First-principles data

CsRbSbF5 (space group Cmcm) by r2SCAN => cell volume per atom 20.4 A^3/atom
C2H2AgN3 (space group #2) by r2SCAN+rVV10 => electron density-of-states effective mass 0.88 mₑ, effective density of states in the conduction band at 300 K 2.1e+19 cm⁻³, energy of the next conduction band above the lowest one 0.29 eV, mh* 5.5 mₑ, density of states effective mass of holes 6.6 mₑ, effective density of states at the valence band edge at 300 K 4.2e+20 cm⁻³
Cu1 Nb2 Zn1 (space group #123) by r2SCAN => density of states at the Fermi level 0.59 per eV per atom
orthorhombic Ba2SiO4 (space group #62) by r2SCAN => enthalpy of formation -3.27 eV atom⁻¹ [measured: formation enthalpy -2284.9 kJ/mol (298 K)]
orthorhombic GeF2 (011)/zinc-blende AgI (110) interface by r2SCAN+rVV10 => interfacial work of separation 0.169 J/m², minimum interfacial distance 2.61 Å, interface dipole Δ -0.470 eV
As1 Bi1 Mg2 Na2 (space group #99) by r2SCAN+rVV10 => energy separation between the two highest valence bands 0.00 eV
Mo1 P4 Ta1 W2 (space group #25) by HISS => density of states N(E) averaged over approximately EF ± 0.2 eV 0.360 states/eV per atom
Cu1 N3 Zr2 (space group #166) by r2SCANh => enthalpy of formation -1.40 eV atom⁻¹